Fe-Pd-Cu-Pt compound Fe2Pd4CuPt in No. 65, at 16 gigapascals
functional: AM05
electronic DOS in a window of about ±0.2 eV centered on the Fermi energy: 0.697 states/eV per atom
spin polarization ratio near the Fermi energy: -36.12 %
largest local spin magnetic moment μ_spin: 3.116 Bohr magnetons

GeSi6C in P3m1, +1.5% biaxial strain in the (0001) plane
functional: r2SCAN
electronic DOS in a window of about ±0.2 eV centered on the Fermi energy: 0.055 states/eV per atom
E_strain: 5.671 meV atom⁻¹
average in-plane stress (tensile positive): 3.304 GPa

Sr2PtAgN in P4/mmm
functional: HSE06
electronic DOS in a window of about ±0.2 eV centered on the Fermi energy: 0.302 states/eV per atom
polycrystalline shear modulus in the Voigt-Reuss-Hill approximation: 34.51 GPa
E_VRH: 88.01 GPa
C11: 100.4 GPa
C12: 20.74 GPa
C13: 40.11 GPa

Pd4Au3In2 in C2/m, (001) surface, 8.3 Å film
functional: MVS
remark: doubtful
electronic DOS in a window of about ±0.2 eV centered on the Fermi energy: 0.341 states/eV per atom

Ru2BaSbP in No. 107
functional: PBEsol
electronic DOS in a window of about ±0.2 eV centered on the Fermi energy: 0.404 states/eV per atom
polycrystalline shear modulus in the Voigt-Reuss-Hill approximation: 41.62 GPa
E_VRH: 106.2 GPa
C11: 166.6 GPa
C12: 77.31 GPa
C13: 59.61 GPa

Ca-Pt-Sn compound Ca2Pt3Sn in No. 166
functional: MS2
electronic DOS in a window of about ±0.2 eV centered on the Fermi energy: 0.452 states/eV per atom

Bi2CdMgNaCs in No. 25
functional: LDA
electronic DOS in a window of about ±0.2 eV centered on the Fermi energy: 0.050 states/eV per atom

Hf4BP3 in No. 221, at 1.5 gigapascals
functional: SCAN
electronic DOS in a window of about ±0.2 eV centered on the Fermi energy: 0.330 states/eV per atom

BaCa2Mg in P4/mmm
functional: mBEEF
electronic DOS in a window of about ±0.2 eV centered on the Fermi energy: 1.193 states/eV per atom
Fermi velocity averaged over the Fermi surface: 2.850 10⁵ m/s

Rh-Ag-Cu compound Rh3AgCu4 in No. 8
functional: PBEsol
electronic DOS in a window of about ±0.2 eV centered on the Fermi energy: 1.148 states/eV per atom

Y3Sb2Te in No. 164
functional: r²SCAN+SOC
electronic DOS in a window of about ±0.2 eV centered on the Fermi energy: 0.295 states/eV per atom

YNi3Al2 in Cmmm, on the lattice of YNi3Ga2
functional: r2SCAN
electronic DOS in a window of about ±0.2 eV centered on the Fermi energy: 0.713 states/eV per atom
intraband plasma frequency ω_p (isotropic average): 5.217 eV
ρ × λ (directional average): 9.102 10⁻¹⁶ Ω m²